Computed values

CuCd2InS4 [I-42m]; r2SCAN; total magnetic moment per formula unit 0.00 μB
HgMn3O7 [P-1]; r²SCAN+U (remark: the magnetic order is undecided); total magnetic moment per formula unit 9.00 μB
GdNbO4 [P2/c]; HSE03 (remark: other calculations of this phase find no net moment); total magnetic moment per formula unit 7.00 μB
AlCoRhMn [F4̄3m, no. 216]; TM (remark: other calculations of this phase find no net moment); total magnetic moment per formula unit 4.04 μB
CeK₃As₂S₈ [P2₁/c, no. 14]; MVS (remark: another spin order may be lower); total magnetic moment per formula unit 1.00 μB
NiPtFeMn [Pmmm, no. 47]; TPSS; total magnetic moment per formula unit 0.00 μB
Sn₅Pd₃Na₂ [Pnma, no. 62]; r2SCAN; total magnetic moment per formula unit 0.00 μB
Zn6GaAlSb4Te5 [P21]; r²SCAN+rVV10; total magnetic moment per formula unit 0.00 μB
V₄WMn [I4̄m2, no. 119]; WC (remark: another spin order may be lower); total magnetic moment per formula unit 1.77 μB
PtV₃ [Fm3̄m, no. 225]; PBE; total magnetic moment per formula unit 0.00 μB
defect chalcopyrite cadmium thiogallate [I4̄, no. 82]; r²SCAN+rVV10; total magnetic moment per formula unit 0.00 μB
Pd₂Pt₂Fe₃Mn [Pmmm, no. 47]; LDA (remark: another spin order may be lower); total magnetic moment per formula unit 11.68 μB
Li2NiMn3O8 [P4332]; r²SCAN+U; total magnetic moment per formula unit 7.0 μB
beta-lithium orthotantalate [C2/c, no. 15]; r²SCAN+rVV10; total magnetic moment per formula unit 0.00 μB
anatase (titanium dioxide); vdW-DF3-opt2; total magnetic moment per formula unit 0.00 μB
IrMo3Te5 [P1]; r²SCAN+rVV10; total magnetic moment per formula unit 0.00 μB